Ca2ZnSiI [R3m] | r2SCAN+rVV10, for the best-conducting or the mean polarisation | lowest plasmon excitation energy (polarization-averaged or polarized along the best-conducting direction): 14.31 eV
Li$_{3}$MgPd$_{2}$Ge$_{2}$ [No. 160] | r2SCAN, for the best-conducting or the mean polarisation | lowest plasmon excitation energy (polarization-averaged or polarized along the best-conducting direction): 2.55 eV
BiTi2NCl2 [P2/m] | r2SCAN, for the best-conducting or the mean polarisation | lowest plasmon excitation energy (polarization-averaged or polarized along the best-conducting direction): 3.79 eV
LuPt$_{2}$Ga$_{2}$ [No. 139] | r2SCAN, for the best-conducting or the mean polarisation | lowest plasmon excitation energy (polarization-averaged or polarized along the best-conducting direction): 15.09 eV
Th$_{2}$Zn$_{17}$ [No. 166] | r2SCAN, for the best-conducting or the mean polarisation (remark: above a zero of ε1 at 0.74 eV that is too damped to count) | lowest plasmon excitation energy (polarization-averaged or polarized along the best-conducting direction): 13.17 eV
PdAsS [No. 29], wavelength: 633, thickness: 10 | PBEsol, for the best-conducting or the mean polarisation | lowest plasmon excitation energy (polarization-averaged or polarized along the best-conducting direction): 20.08 eV
LuHf$_{2}$Ru$_{3}$Si$_{3}$ [No. 38], wavelength: 633, thickness: 10 | r2SCAN+rVV10, for the best-conducting or the mean polarisation (remark: above a zero of ε1 at 1.79 eV that is too damped to count) | lowest plasmon excitation energy (polarization-averaged or polarized along the best-conducting direction): 19.62 eV
ordered ScHf$_{1.5}$Ti$_{3.5}$N$_{6}$ [No. 164] | r2SCAN, for the best-conducting or the mean polarisation | lowest plasmon excitation energy (polarization-averaged or polarized along the best-conducting direction): 2.69 eV
CaMgSn$_{2}$ [No. 123], wavelength: 633, thickness: 10 | PBEsol, for the best-conducting or the mean polarisation | lowest plasmon excitation energy (polarization-averaged or polarized along the best-conducting direction): 12.65 eV
AcTe2S [Cmcm] | r2SCAN+rVV10, for the best-conducting or the mean polarisation | lowest plasmon excitation energy (polarization-averaged or polarized along the best-conducting direction): 3.39 eV
ZrCu2Zn [Fm-3m] | r2SCAN+rVV10, for the best-conducting or the mean polarisation (remark: above a zero of ε1 at 2.15 eV that is too damped to count) | lowest plasmon excitation energy (polarization-averaged or polarized along the best-conducting direction): 14.78 eV
CaMgIn6 [Fm-3m], wavelength: 532, thickness: 10 | PBEsol, for the best-conducting or the mean polarisation | lowest plasmon excitation energy (polarization-averaged or polarized along the best-conducting direction): 11.17 eV
MgPt$_{2}$In [No. 225], wavelength: 633, thickness: 10 | PBEsol, for the best-conducting or the mean polarisation (remark: above a zero of ε1 at 4.06 eV that is too damped to count) | lowest plasmon excitation energy (polarization-averaged or polarized along the best-conducting direction): 14.29 eV
Sc$_{2}$OCl$_{2}$ [No. 166] | r2SCAN+rVV10, for the best-conducting or the mean polarisation | lowest plasmon excitation energy (polarization-averaged or polarized along the best-conducting direction): 0.43 eV
Hf$_{4}$CN$_{3}$ [No. 221] | r2SCAN, for the best-conducting or the mean polarisation | lowest plasmon excitation energy (polarization-averaged or polarized along the best-conducting direction): 2.89 eV
CaSnSb2 [P4/mmm], wavelength: 633, thickness: 10 | PBEsol, for the best-conducting or the mean polarisation | lowest plasmon excitation energy (polarization-averaged or polarized along the best-conducting direction): 13.62 eV
PdPb$_{2}$ [No. 225] | r2SCAN, for the best-conducting or the mean polarisation (remark: above a zero of ε1 at 4.10 eV that is too damped to count) | lowest plasmon excitation energy (polarization-averaged or polarized along the best-conducting direction): 12.17 eV
CaCu$_{2}$P$_{2}$ [No. 139] | r2SCAN, for the best-conducting or the mean polarisation | lowest plasmon excitation energy (polarization-averaged or polarized along the best-conducting direction): 17.03 eV
Ba$_{2}$CuHg [No. 225] | r2SCAN, for the best-conducting or the mean polarisation | lowest plasmon excitation energy (polarization-averaged or polarized along the best-conducting direction): 3.76 eV
SrPd$_{2}$Ga [No. 194] | r2SCAN, for the best-conducting or the mean polarisation (remark: above a zero of ε1 at 6.55 eV that is too damped to count) | lowest plasmon excitation energy (polarization-averaged or polarized along the best-conducting direction): 10.57 eV
AgBr$_{4}$ [No. 166] | r2SCAN, for the best-conducting or the mean polarisation | lowest plasmon excitation energy (polarization-averaged or polarized along the best-conducting direction): 1.08 eV
Li3Pt2Bi2 [P-4m2] | r2SCAN+rVV10, for the best-conducting or the mean polarisation (remark: above a zero of ε1 at 2.47 eV that is too damped to count) | lowest plasmon excitation energy (polarization-averaged or polarized along the best-conducting direction): 13.79 eV
CaNi2Ge2 [I4/mmm] | r2SCAN, for the best-conducting or the mean polarisation | lowest plasmon excitation energy (polarization-averaged or polarized along the best-conducting direction): 16.06 eV
PdGa2Al3 [I4cm] | r2SCAN, for the best-conducting or the mean polarisation | lowest plasmon excitation energy (polarization-averaged or polarized along the best-conducting direction): 15.83 eV